Computed values

[HSE06 + spin-orbit coupling] Ga2GeTe (I-42d), holes: max. power factor/τ (T = 300 K) = 6.1 ×10¹⁰ W/(m K² s), max. power factor/τ (T = 600 K) = 23 ×10¹⁰ W/(m K² s), max. power factor/τ (T = 900 K) = 46 ×10¹⁰ W/(m K² s)
[PBEsol] As₄BGa₄P (Imm2, #44) (remark: doubtful: the gap is so narrow that the bands may be inverted): directional harmonic mean hole mass ⟨1/mh*⟩⁻¹ = 0.117 m_0
[r2SCAN] Y2W2C3 (C2/m): elastic stiffness C46 = -14.3 GPa
[r2SCAN] BaPdS2O6 (C2/c): frequency of the lowest Γ-point optical mode (negative values denote imaginary frequencies) = 26.47 cm^-1, direction-averaged optical dielectric constant = 3.342, mean long-wavelength refractive index = 1.828
[r2SCAN] Al₅Mn₃ (I4/mmm, #139): E_form = -0.26 eV per atom
[r2SCAN] Ba₂H₂Se (I4/mmm, #139), +0.5% biaxial strain in the (100) plane (remark: without LO-TO splitting): maximum zone-center phonon frequency (no LO-TO splitting) = 850 cm^-1
[PBEsol] CaO₅Si₂ (C2/c, #15), on the lattice of CaGe2O5 (remark: doubtful): directional harmonic mean hole mass ⟨1/mh*⟩⁻¹ = 2.536 m_0
[r2SCAN] Mo₂VW₄ (P1̄, #2): E_form = -0.05 eV per atom